DFT results

Formula & Symmetry & Theory & Unit cell volume [Å³] & Number of atoms in the cell \\
\hline
CuBa$_4$ & Fdd2, no. 43 & MACE-MPA-0 (machine-learned potential) & 2187 & 40 \\